Simulation summary

Cu2TiBr6 in C2/m
functional: r²SCAN+rVV10
unit cell volume (18 atoms): 471.4 Å³

AlScSi2O7 in C2
functional: DFT-PBE
unit cell volume (Z = 2): 236.4 Å³

AuSe in C2/m
functional: DFT-PBE
unit cell volume: 226.4 Å³
number of atoms in the cell: 8

AgGaSeS in I212121
functional: DFT (LDA)
unit cell volume (Z = 4): 349.3 Å³

AlAgTe2 in P-421m
functional: PET-OMat-S (machine-learned potential)
unit cell volume: 209.9 Å³
number of atoms in the cell: 8

AlB3Sb4 in P-43m
functional: DFT-PBEsol
unit cell volume: 165.3 Å³
number of formula units Z: 1

CdZn4STe4 in Imm2
functional: MACE-MPA-0+D3(BJ) (machine-learned potential)
unit cell volume: 554.8 Å³
number of formula units Z: 2

Li2BaPb in Pmmn
functional: DFT-r2SCAN
unit cell volume (Z = 2): 233.8 Å³
volume per atom: 29.23 Å³

Y4P3S in I4/mmm
functional: DFT-r2SCAN
unit cell volume (16 atoms): 359.0 Å³
volume per atom: 22.44 Å³

Ta3Mn3Co3AlGa2 in Imm2
functional: DFT-PBEsol
unit cell volume (Z = 2): 303.8 Å³

Cs2MgMnCl6 in Fm-3m
functional: r²SCAN+U+rVV10
unit cell volume: 1040 Å³
number of atoms in the cell: 40
volume per atom: 25.99 Å³

Ba2Ni3Sb4 in C2/c
functional: DFT-PBE
unit cell volume (36 atoms): 915.5 Å³

Na2LiAg2F5 in Imm2
functional: DFT-PBE
unit cell volume (20 atoms): 269.3 Å³

Mg5S2Se3 in Imm2
functional: DFT-PBEsol
unit cell volume: 493.0 Å³
number of formula units Z: 2

LaSnO in P4/nmm
functional: DFT-r2SCAN
unit cell volume (6 atoms): 140.7 Å³
volume per atom: 23.45 Å³

ScInTe2 in R-3m
functional: DFT-r2SCAN
unit cell volume (hexagonal axes, 12 atoms): 370.1 Å³
volume per atom: 30.84 Å³

Ru
functional: DFT-PBEsol
unit cell volume: 26.60 Å³
number of atoms in the cell: 2

Pb2Hg2S3Te in R3m
functional: DFT-PBEsol
unit cell volume (hexagonal axes): 752.5 Å³
number of atoms in the cell: 24

LiTiRhPb in F-43m
functional: BLYP
unit cell volume (16 atoms): 275.5 Å³

In2GaAlO4 in P-3m1
functional: PBE+D3(BJ)
unit cell volume (8 atoms): 99.82 Å³
volume per atom: 12.48 Å³

AmPdH3 in Pm-3m
functional: DFT-r2SCAN
unit cell volume: 54.20 Å³
number of formula units Z: 1

S in C2221
functional: DFT (LDA)
remark: doubtful: it relaxed to a cell whose proportions differ from the given one's by over 8%
unit cell volume: 174.0 Å³
number of atoms in the cell: 8

Ni14IrCu in Amm2
functional: DFT-r2SCAN
unit cell volume: 348.8 Å³
number of formula units Z: 2

FeTiO3 in Cc
functional: r²SCAN+U
unit cell volume: 210.8 Å³
number of formula units Z: 4
volume per atom: 10.54 Å³